DFT results

formula	symmetry	method	result
cubic Bi<sub>4</sub>Li<sub>9</sub>K<sub>3</sub>	No. 221	r2SCAN+rVV10	net magnetic moment 0.00 μB/formula unit
cubic CoSc	No. 221	TASK	total magnetic moment 0.19 μB per formula unit
orthorhombic Co<sub>2</sub>AuNaO<sub>3</sub>	No. 19	r2SCAN	magnetic moment 0.00 μB/formula unit
orthorhombic Ga<sub>2</sub>Be<sub>11</sub>Pd<sub>13</sub>	No. 65	PBEsol	magnetic moment 0.00 μB per formula unit